DFT results

Crystal; Symmetry; Method; Cell volume V [Å³]; Number of atoms in the cell
cubic Ti₂Co; #225; MACE-MPA-0 (machine-learned potential); 190.4; 12